{"compound": "maricite NaNiPO4", "space_group": "Pnma", "method": "r2SCAN", "cell volume [Å³]": 292.0, "number of atoms in the cell": 28}
{"compound": "Yb3InC", "space_group": "Pm-3m", "method": "r2SCAN", "unit-cell volume [Å³]": 116.7, "number of atoms in the cell": 5, "volume per atom [Å³]": 23.34}
{"compound": "MoNa₂O₄", "space_group": "#63", "method": "r2SCAN", "unit cell volume (28 atoms) [Å³]": 415.8, "volume per atom [Å³]": 14.85}
{"compound": "LaNaS₂", "space_group": "#166", "method": "PBEsol", "unit-cell volume (hexagonal axes, 12 atoms) [Å³]": 297.1}
{"compound": "HgNa₂GeSe₄", "space_group": "#82", "method": "r2SCAN", "conventional cell volume [Å³]": 462.7, "number of formula units Z": 2}
{"compound": "VLi₃O₃", "space_group": "#42", "method": "PBE+U", "volume of the unit cell [Å³]": 1184, "number of atoms in the cell": 112}
{"compound": "MnSnGe", "space_group": "P4/nmm", "method": "SevenNet-0 (machine-learned potential)", "remark": "not the ground state", "volume of the unit cell [Å³]": 106.1, "number of formula units Z": 2, "volume per atom [Å³]": 17.68}
{"compound": "Co₅RuMoTa", "space_group": "#25", "method": "PBEsol", "cell volume [Å³]": 94.92, "number of atoms in the cell": 8}